First-principles data

PBEsol+DMFT gives SrCaCu$_{2}$O$_{4}$ (space group I4/mmm, no. 139) an electronic specific heat coefficient C$_{el}$/T of 6.856 mJ/(mol K²).
PBEsol+DMFT gives the (001) surface of RuAl2 (space group Fddd) (4.4 Å film) an electronic specific heat coefficient C$_{el}$/T of 4.389 mJ/(mol K²).
PBEsol+DMFT gives ordered VS$_{0.5}$Se$_{1.5}$ (space group Pmn2$_{1}$, no. 31) (+3% (001) biaxial strain) an electronic specific heat coefficient C$_{el}$/T of 22.305 mJ/(mol K²).
PBEsol+DMFT predicts that Ti$_{2}$Mo (space group I4/mmm, no. 139) has an electronic specific heat coefficient C$_{el}$/T of 14.634 mJ/(mol K²).
PBEsol+DMFT predicts that TiTaAl$_{4}$ (space group Cmcm, no. 63) has an electronic specific heat coefficient C$_{el}$/T of 6.354 mJ/(mol K²).
PBEsol+DMFT gives Zr$_{4}$WMn$_{5}$ (space group P4/mmm, no. 123) (with the lattice vectors of Ti$_{4}$WMn$_{5}$) an electronic specific heat coefficient C$_{el}$/T of 34.79 mJ/(mol K²).
PBEsol+DMFT predicts that Ti6CdCu2 (space group Fmmm) has an electronic specific heat coefficient C$_{el}$/T of 17.748 mJ/(mol K²).
PBEsol+DMFT predicts that CoNiRu$_{2}$Cu$_{3}$ (space group Imm2, no. 44) has an electronic specific heat coefficient C$_{el}$/T of 35.238 mJ/(mol K²).